First-principles data

| crystal | symmetry | theory | result |
|---|---|---|---|
| MoCuAl10 | R-3 | PET-OMat-S (machine-learned potential) | unit-cell volume (hexagonal axes) 564.9 Å³; number of formula units Z 3 |
| Zn3MgTeS2Se | Amm2 | GGA-PBEsol | unit-cell volume 366.6 Å³; number of formula units Z 2; volume per atom 22.91 Å³ |
| In3Ag2Ir | P2/m | HSE | unit-cell volume (Z = 1) 115.1 Å³ |
| Ag5Ge | C2/m | PET-MAD-S 1.6 (machine-learned potential) | unit-cell volume 209.3 Å³; number of atoms in the cell 12; volume per atom 17.44 Å³ |
| rutile NbO2 | - | GGA-PBEsol | unit-cell volume 69.96 Å³; number of formula units Z 2 |
| InNHF | Pca21 | HSE06+D3 | unit-cell volume (16 atoms) 177.8 Å³; volume per atom 11.11 Å³ |
| B2 AlRu | Pm-3m | optB88-vdW | unit-cell volume (2 atoms) 27.29 Å³ |
| FeMn4GeSb2 | C222_1 | r²SCAN | unit-cell volume (32 atoms) 547.5 Å³ |
| Be4Nb3TaB4 | Pmm2 | r²SCAN | unit-cell volume (12 atoms) 120.0 Å³ |
| SnAu4SiSb2 | Imma | HSE | unit-cell volume 690.2 Å³; number of formula units Z 4 |
| PbCa3 | Pm-3m | r²SCAN | unit-cell volume 128.5 Å³; number of atoms in the cell 4 |
| CaNaF3 | Pm-3m | MS2 | unit-cell volume (5 atoms) 85.67 Å³ |
| VLaO3 | Imma | SevenNet-l3i5 (machine-learned potential) | unit-cell volume (20 atoms) 252.2 Å³ |
| AlCu2Ca | Pna2_1 | GGA-PBEsol | unit-cell volume (16 atoms) 276.0 Å³ |
| h-MnYO3 | P6_3cm | vdW-DF3-opt2 | unit-cell volume (Z = 6) 368.4 Å³ |
| BaScP | P4/nmm | MACE-MPA-0 (machine-learned potential) | unit-cell volume 192.0 Å³; number of formula units Z 2 |